First-principles data

1. P-6m2 NbN(10-10) on F-43m ZnTe(110): r²SCAN+rVV10 (remark: this method failed a lab check: work of separation) interface separation energy 0.470 J/m^2
2. Mg2Rh4AlGe (P4/mmm, #123): r2SCAN electron–phonon coupling constant λ 0.06, partial λ of the lowest three phonon branches relative to λ_tot 26 %, superconducting transition temperature 0.00 K, anisotropic T_c 0.00 K, electronic specific heat coefficient γ including electron-phonon enhancement 3.7 mJ/(K² mol of formula units), N_↑(E_F) + N_↓(E_F) 0.19 per eV per atom
3. scheelite-type PbWO4 (I41/a): r²SCAN shifted to the HSE06 gap absorption threshold for vertical transitions at α = 1 μm⁻¹ 4.55 eV, theoretical absorption onset relative to the band gap 0.12 eV, absorption threshold for vertical transitions at α = 10 μm⁻¹ 4.57 eV, direct absorption coefficient at 589 nm 0.00 per μm, ideal solar cell efficiency η (thickness L = 0.5 μm, direct absorption) 0.0 %
4. a-Si22B18O37.8N22.2: r²SCAN+rVV10 (remark: a learned potential made the glass) longitudinal acoustic velocity 7.09 km/s, v_T 3.98 km/s
5. I-copper tungsten sulfide (I-42m, #121): a model fitted to full electron-phonon transport (PBEsol, on bands fitted to HSE06's, with spin-orbit coupling) peak directionally averaged thermoelectric power factor for electrons, predicted by a model fit to full matrix elements 12 μW/(cm K²)
6. MnPt3Ni4 (P4/mmm), +0.5% biaxial strain in the (001) plane: HSE12s (remark: not the ground state) theoretical bandgap 0.00 eV
7. Pm-3m HoRh(100) grown on R3m GeTe(11-20): r²SCAN+rVV10 minimum distance across the interface d_min 2.38 Å, interface dipole (ID) -0.372 eV
8. Ruddlesden–Popper Sr4V3O10: r2SCAN shear elastic modulus 97 GPa, E 244 GPa
9. pyrochlore Er2V2O7: r²SCAN+U mean local plus induced spin moment per V atom 1 μB
10. ordered CaGa2.5Al1.5 (P-4m2, #115): r2SCAN V_zz at the Ca nucleus 0.82 ×10²¹ V/m², Ca-site field-gradient asymmetry parameter 0.32, absolute value of eQV_zz/h at the calcium nucleus 0.809 MHz, Ca NQR frequency ν_NQR (highest line) 0.172 MHz
11. KInF3 (R-3, #148): PBEsol enthalpy of formation -2.48 eV/atom
12. V13Fe2 (P-1, #2): r2SCAN V 3d partial density of states at the Fermi level per eV per V atom 0.90, Fe 3d partial density of states at the Fermi level per eV per Fe atom 0.39
13. MgZnSe2 (P-4m2): r²SCAN+rVV10 electron effective mass for density of states calculations 0.17 m_0, electron effective density of states (Nc) at 300 K 1.8e+18 cm^-3, CB1–CB2 separation 0.99 eV, m_h* 0.94 m_0, density of states effective mass of holes 2.6 m_0, effective valence band density of states (300 K) 1.1e+20 cm^-3
14. CuMoO4 (Cmcm), neutral Mo vacancy, 36-atom cell, from the pure elements: r²SCAN+rVV10 energy of formation 10.05 eV
15. Pm-3m HoRh(110) grown on R-3m TlBiTe2(10-14): r²SCAN+rVV10 (remark: this method failed a lab check: work of separation) interface separation energy 1.76 J/m^2
16. B2NP (P3m1, #156), -1.5% isotropic strain within the (11-20) plane: PBEsol volume per atom 8.5 Å³ per atom